{"compound": "Al4C6Zr3", "space_group": "R-3m, No. 166", "system": "at a temperature of 600 K", "method": "DFT-r2SCAN", "median phonon group velocity (heat-carrying modes, minimum-κ direction) [km s⁻¹]": 2.8, "median lifetime of heat-carrying phonons along the direction of lowest thermal conductivity [ps]": 7.5}
{"compound": "Ca2GaO5Rh", "space_group": "Cmc21, No. 36", "system": "at a temperature of 600 K", "method": "DFT-r2SCAN", "v_median of heat carriers along the axis of largest κ [km s⁻¹]": 2.7, "median heat-carrier lifetime in the most thermally conductive direction [ps]": 1.5}
{"compound": "Ca2PtRhO6", "space_group": "C2/m", "system": "at 300 K", "method": "DFT-r2SCAN", "median phonon group velocity (heat-carrying modes, minimum-κ direction) [km s⁻¹]": 2.4, "median lifetime of heat-carrying phonons along the direction of lowest thermal conductivity [ps]": 25}
{"compound": "Al5As3S3", "space_group": "Pmm2, No. 25", "system": "at a temperature of 600 K", "method": "DFT-r2SCAN", "v_median of heat carriers along the axis of largest κ [km s⁻¹]": 2.5, "median heat-carrier lifetime in the most thermally conductive direction [ps]": 21}
{"compound": "SSe2", "space_group": "C2, No. 5", "system": "at a temperature of 600 K", "method": "r²SCAN+rVV10", "v_median of heat carriers along the axis of largest κ [km s⁻¹]": 1.9, "median heat-carrier lifetime in the most thermally conductive direction [ps]": 2.3}
{"compound": "Bi2HoIO4", "space_group": "P4/mmm, No. 123", "system": "at a temperature of 600 K", "method": "DFT-r2SCAN", "median phonon group velocity (heat-carrying modes, minimum-κ direction) [km s⁻¹]": 1.5, "median lifetime of heat-carrying phonons along the direction of lowest thermal conductivity [ps]": 21}
{"compound": "CuLa2OP2", "space_group": "C2/m, No. 12", "system": "at a temperature of 300 K", "method": "DFT-r2SCAN", "median phonon group velocity (heat-carrying modes, minimum-κ direction) [km s⁻¹]": 1.8, "median lifetime of heat-carrying phonons along the direction of lowest thermal conductivity [ps]": 15}
{"compound": "O5Ti3", "space_group": "C2/m, No. 12", "system": "at a temperature of 300 K", "method": "r²SCAN+U", "v_median of heat carriers along the axis of largest κ [km s⁻¹]": 3.2, "median heat-carrier lifetime in the most thermally conductive direction [ps]": 3.8}
{"compound": "BCa2FN2", "space_group": "Pnma, No. 62", "system": "at a temperature of 600 K", "method": "DFT-r2SCAN", "median phonon group velocity (heat-carrying modes, minimum-κ direction) [km s⁻¹]": 2.1, "median lifetime of heat-carrying phonons along the direction of lowest thermal conductivity [ps]": 2.1}
{"compound": "CaSc2Se4", "space_group": "P2/m", "system": "at 600 K", "method": "r²SCAN+rVV10", "median phonon group velocity (heat-carrying modes, minimum-κ direction) [km s⁻¹]": 1.4, "median lifetime of heat-carrying phonons along the direction of lowest thermal conductivity [ps]": 6.3}
{"compound": "F5NiSc", "space_group": "C2/c, No. 15", "system": "at a temperature of 300 K", "method": "r²SCAN+U", "median phonon group velocity (heat-carrying modes, minimum-κ direction) [km s⁻¹]": 2.0, "median lifetime of heat-carrying phonons along the direction of lowest thermal conductivity [ps]": 1.4}
{"compound": "FLaSe", "space_group": "Pnma, No. 62", "system": "at a temperature of 300 K", "method": "r²SCAN+rVV10", "median phonon group velocity (heat-carrying modes, minimum-κ direction) [km s⁻¹]": 1.4, "median lifetime of heat-carrying phonons along the direction of lowest thermal conductivity [ps]": 15}